Formula & Symmetry & Method & Result \\
\hline
ScHf3Cu2 & P4mm & DFT (r2SCAN) & unit cell volume 112.1 Å³; number of formula units Z 1 \\
Sc$_{2}$IrNi$_{3}$ & R$\bar{3}$m & PET-OMat-S (machine-learned potential) & unit cell volume (hexagonal axes, Z = 3) 259.9 Å³; volume per atom 14.44 Å³ \\
Ta$_{2}$NbMo$_{13}$ & P4/mmm & HISS & unit cell volume 251.3 Å³; number of formula units Z 1 \\
SiSn & Pm$\bar{3}$m & DFT (PBE) & unit cell volume 43.09 Å³; number of formula units Z 1; volume per atom 21.55 Å³ \\
CsRb$_{3}$I$_{8}$ & Cm & PET-OMAD-S (machine-learned potential) & unit cell volume 1213 Å³; number of formula units Z 2 \\
NaYbSe2 & R-3m & r2SCAN+rVV10 & unit cell volume (hexagonal axes) 294.8 Å³; number of formula units Z 3 \\
BaZn$_{2}$Sb & P4mm & DFT (PBEsol) & unit cell volume (Z = 1) 111.2 Å³ \\
SrPtTe & F$\bar{4}$3m & DFT (PBE) & unit cell volume 331.0 Å³; number of atoms in the cell 12; volume per atom 27.58 Å³ \\